Computed values

Formula	Space group	Case	Theory	Remark	Result	experimental value
cubic MgRhIrGe	No. 216	-	r2SCAN	-	plasma frequency 3.91 eV; rms Fermi velocity 4.53 ×10⁵ m/s; resistivity times mean free path 18.8 ×10⁻¹⁶ Ω m²	-
orthorhombic Ag3Zn2Ga	No. 63	-	r2SCAN	-	electrons per atom (filled shells, Ga 4p) 3.1; band centre from the Fermi level (filled shells, Ga 4p) -3.65 eV	-
hexagonal LaFCl2	No. 194	+0.8% biaxial strain in the (0001) plane	vdW-DF-C09	doubtful: it relaxed to a cell whose proportions differ from the given one's by over 8%	volume 23 Å³/atom	-
Ba2IrPtIn4	Amm2	-	r2SCAN	doubtful	lattice constant c 11.65 Å; shortest distance from Ba to its first shell of neighbours 3.149 Å	-
orthorhombic LuGeNO2	No. 74	on the lattice of LaGeNO2	PBEsol	-	lowest optical phonon at the zone centre (negative if imaginary) -175.0 cm⁻¹	-
V4Mn5Ga	P4/mmm	-	r2SCAN	-	states at the Fermi level per eV per atom of its element (V 3d) 0.35; states at the Fermi level per eV per atom of its element (Mn 3d) 0.23; states at the Fermi level per eV per atom of its element (Ga 4s) 0.035; states at the Fermi level per eV per atom of its element (Ga 4p) 0.21	-
orthorhombic NiPd3As2	No. 72	-	r2SCAN	-	electrons per atom (filled shells, Ni 3d) 8.8; band centre from the Fermi level (filled shells, Ni 3d) -2.45 eV; electrons per atom (filled shells, Pd 4d) 9.2; band centre from the Fermi level (filled shells, Pd 4d) -3.39 eV; electrons per atom (filled shells, As 4s) 1.7; band centre from the Fermi level (filled shells, As 4s) -12.24 eV	-
cubic dimagnesium silicide	-	-	PBEsol	-	lowest optical phonon at the zone centre (negative if imaginary) 260.8 cm⁻¹; mean lattice thermal conductivity at 300 K 11.06 W/(m K); mean lattice thermal conductivity at 300 K with a single isotope of each element 11.76 W/(m K)	thermal conductivity 7.9 W/(m K) (298 K, lattice part)